{"formula": "monoclinic Ag2GaAl6", "sg": "C2/m", "xc": "r²SCAN-L", "remark": "doubtful: it includes the strain energy of another functional's geometry", "E_f [eV atom⁻¹]": 0.08}
{"formula": "rhombohedral TiTaW2Mo4", "sg": "R-3m", "xc": "hybrid DFT (HSE06)", "remark": "doubtful: it includes the strain energy of another functional's geometry", "E_f [eV atom⁻¹]": -0.12}
{"formula": "orthorhombic Ba2RuO6", "sg": "Amm2", "xc": "DFT (r2SCAN)", "E_f [eV atom⁻¹]": -1.88}
{"formula": "B7PAs2Sb4", "sg": "R3m", "xc": "MS1", "remark": "doubtful: it includes the strain energy of another functional's geometry", "E_f [eV atom⁻¹]": 0.20}